Within r2SCAN+rVV10, C14H18O6 (P-1) is found to have an electron mass (at 7° from [1−1−1]) of 2.9 m_e, an electron mass (at 21° from [1−11]) of 5.1 m_e and an electron mass (at 17° from [110]) of 10 m_e.